First-principles data

When Co2SrBaO6 (space group P-6m2, hexagonal) is calculated with r²SCAN+U, the density-of-states mass of conduction electrons is 12 mₑ, the effective conduction band density of states (300 K) is 1e+21 cm⁻³, the energy separation to the next conduction band of the same spin is 0.00 eV, the opposite-spin CB edge relative to the overall CB minimum is 0.29 eV, the hole mass is 2.8 mₑ and the hole DOS mass mdh is 3.7 mₑ.
We ran r²SCAN+rVV10 on ScKRb2Br6 (space group P21/c, monoclinic) and found that its density-of-states mass of conduction electrons is 7.8 mₑ, its effective conduction band density of states (300 K) is 5.4e+20 cm⁻³, its energy difference between the first and second conduction bands is 0.00 eV, its hole mass is 22 mₑ, its hole DOS mass mdh is 20 mₑ and its hole effective density of states (Nv) at 300 K is 2.3e+21 cm⁻³.